{"formula": "Ag2CdGeS4", "sg": "Pmn21", "xc": "r²SCAN+rVV10", "formation energy per atom [eV/atom]": -0.4}
{"formula": "Si2PH", "sg": "Pnma", "xc": "r²SCAN", "formation energy per atom [eV/atom]": -0.1}
{"formula": "Li2InGaTe4", "sg": "I-4", "xc": "HSEsol", "formation energy per atom [eV/atom]": -0.7}
{"formula": "MgZnS2", "sg": "Pna21", "xc": "HSE06", "formation energy per atom [eV/atom]": -1.3}
{"formula": "CuAlTeSe", "sg": "I212121", "xc": "r²SCAN+D4", "formation energy per atom [eV/atom]": -0.5}
{"formula": "RbCoNiH6", "sg": "Imma", "xc": "r²SCAN", "formation energy per atom [eV/atom]": -0.1}
{"formula": "Al2GaP3", "sg": "Cm", "xc": "rSCAN", "remark": "doubtful: it includes the strain energy of another functional's geometry", "formation energy per atom [eV/atom]": -0.7}
{"formula": "Sn2SO5", "sg": "C2/m", "xc": "PBEsol", "formation energy per atom [eV/atom]": -1.4}
{"formula": "Gd2Cl3", "sg": "C2/m", "xc": "r²SCAN+rVV10", "formation energy per atom [eV/atom]": -2.2}
{"formula": "Na2Fe7F18", "sg": "P1", "xc": "r²SCAN+U", "formation energy per atom [eV/atom]": -2.6}
{"formula": "VWO2Cl4", "sg": "C2/c", "xc": "r²SCAN+U", "formation energy per atom [eV/atom]": -1.6}
{"formula": "PtCoNiAl3", "sg": "P4mm", "xc": "PBEsol", "formation energy per atom [eV/atom]": -0.7}